Q: What does r2SCAN give for CaCuBN (P4/nmm)?
A: The imaginary part of the dielectric constant due to interband transitions at 3 eV is 4.9 and the imaginary part of the dielectric constant due to interband transitions at 5 eV is 3.7.

Q: What does r2SCAN give for BiAlSbO6 (P-31c)?
A: The imaginary part of the dielectric constant due to interband transitions at 3 eV is 2.0 and the imaginary part of the dielectric constant due to interband transitions at 5 eV is 0.78.

Q: What does r2SCAN give for Sc3IrZn2 (Cmmm)?
A: The imaginary part of the dielectric constant due to interband transitions at 0.5 eV is 49, the imaginary part of the dielectric constant due to interband transitions at 0.75 eV is 33, the imaginary part of the dielectric constant due to interband transitions at 1 eV is 23, the imaginary part of the dielectric constant due to interband transitions at 1.25 eV is 22, the imaginary part of the dielectric constant due to interband transitions at 1.5 eV is 19 and the imaginary part of the dielectric constant due to interband transitions at 2 eV is 16.

Q: What does r2SCAN give for SrMgAuZn<sub>2</sub> (Imm2)?
A: The imaginary part of the dielectric constant due to interband transitions at 3 eV is 6.2 and the imaginary part of the dielectric constant due to interband transitions at 5 eV is 3.8.